DFT results

With r²SCAN, we obtain for Li4Sc3PaS8 [R-3m] a nearest neighbours (Li–S) of 2.60 Å, a nearest neighbours (Sc–S) of 2.61 Å and a nearest neighbours (Pa–S) of 2.71 Å. With r2SCAN+rVV10, we obtain for C20H36Cl2CuN12O8 [P-1, no. 2] a nearest neighbours (N–H) of 1.02 Å, a nearest neighbours (C–H) of 1.08 Å, a nearest neighbours (C–N) of 1.33 Å, a nearest neighbours (N–N) of 1.36 Å, a nearest neighbours (O–Cl) of 1.45 Å and a nearest neighbours (Cu–N) of 2.01 Å. Calculations on intermetallic Sc8CoPt2 [C2/m, no. 12] with r²SCAN yield a nearest neighbours (Sc–Pt) of 2.65 Å and a nearest neighbours (Sc–Co) of 2.69 Å. Calculations on Cu11Sb3 [Amm2] with r²SCAN yield a nearest neighbours (Cu–Cu) of 2.54 Å and a nearest neighbours (Cu–Sb) of 2.67 Å. With r²SCAN, we obtain for intermetallic RhIr3 [Pm-3m, no. 221] a nearest neighbours (Rh–Ir) of 2.71 Å. Calculations on CaVP2O7 [P-1, no. 2] with r2SCAN+U yield a nearest neighbours (P–O) of 1.50 Å, a nearest neighbours (V–O) of 2.15 Å and a nearest neighbours (Ca–O) of 2.31 Å. Calculations on intermetallic TiTa6Ru2 [C2/m, no. 12] with r²SCAN yield a nearest neighbours (Ta–Ta) of 2.73 Å, a nearest neighbours (Ti–Ru) of 2.73 Å and a nearest neighbours (Ta–Ru) of 2.75 Å. With r2SCAN+U, we obtain for Na2Cr(CO3)(PO4) [P21/m] a nearest neighbours (C–O) of 1.24 Å, a nearest neighbours (P–O) of 1.53 Å, a nearest neighbours (Cr–O) of 1.99 Å and a nearest neighbours (Na–O) of 2.24 Å. Calculations on the lithium scandium uranium sulfide Li3ScU2S6 [C2/m, no. 12] with r²SCAN yield a nearest neighbours (Li–S) of 2.59 Å, a nearest neighbours (Sc–S) of 2.63 Å and a nearest neighbours (U–S) of 2.78 Å. With r²SCAN, we obtain for Ti2Mn2Ir2ZnAl [P-4m2, no. 115] a nearest neighbours (Ir–Al) of 2.63 Å, a nearest neighbours (Mn–Zn) of 2.63 Å, a nearest neighbours (Ti–Ir) of 2.63 Å and a nearest neighbours (Ti–Mn) of 2.63 Å. With r²SCAN, we obtain for LiLu2S3 [Immm] a nearest neighbours (Lu–S) of 2.65 Å and a nearest neighbours (Li–S) of 2.66 Å. Calculations on PdIn [C2/m] with r²SCAN yield a nearest neighbours (Pd–In) of 2.68 Å. With r2SCAN+rVV10, we obtain for BaSrMgSbP [Cmc21, no. 36] a nearest neighbours (Mg–P) of 2.63 Å, a nearest neighbours (Mg–Sb) of 2.99 Å, a nearest neighbours (Sr–P) of 2.99 Å and a nearest neighbours (Ba–P) of 3.17 Å. Calculations on Sn2OF5 [C2/m, no. 12] with r²SCAN yield a nearest neighbours (Sn–F) of 1.95 Å and a nearest neighbours (Sn–O) of 2.04 Å. With r2SCAN+rVV10, we obtain for CsScGeCl6 [P312, no. 149] a nearest neighbours (Sc–Cl) of 2.49 Å, a nearest neighbours (Ge–Cl) of 2.65 Å and a nearest neighbours (Cs–Cl) of 3.43 Å. Calculations on the potassium chromium hafnium sulfide KCrHfS4 [P2/m, no. 10] with r²SCAN yield a nearest neighbours (Cr–S) of 2.45 Å, a nearest neighbours (Hf–S) of 2.53 Å and a nearest neighbours (K–S) of 3.17 Å.